PBEsol gives SrAg4PbO4 in C2, No. 5 a unit-cell volume of 340.4 Å³, a number of atoms in the cell of 20 and a volume per atom of 17.02 Å³.

r2SCAN predicts that ThMn in P21/m has a unit-cell volume (Z = 4) of 196.4 Å³ and a volume per atom of 24.55 Å³.

PBEsol gives FeCo2Pd3 in Cm, No. 8 a unit-cell volume of 155.1 Å³, a number of atoms in the cell of 12 and a volume per atom of 12.92 Å³.

r2SCAN predicts that LiBeBO3 in P6_3/m, No. 176 has a unit-cell volume of 101.4 Å³ and a number of atoms in the cell of 12.

r²SCAN+rVV10 predicts that Y3Sn5Bi2 in Cmmm, No. 65 has a unit-cell volume (20 atoms) of 537.2 Å³.

LDA gives CsRb2TlCl6 in R3, No. 146 a unit-cell volume (hexagonal axes, Z = 3) of 1013 Å³.

r2SCAN predicts that BaLaSiN3 in Cmce, No. 64 has a unit-cell volume (Z = 8) of 761.3 Å³ and a volume per atom of 15.86 Å³.

PBE predicts that NaLiTa2O6 in R3, No. 146 has a unit-cell volume (hexagonal axes) of 350.6 Å³ and a number of formula units Z of 3.